Simulation summary

TiTaSi (space group P4/nmm) was studied in HSE06 hybrid DFT (remark: without LO-TO splitting), where its top optical phonon equals 398 cm⁻¹.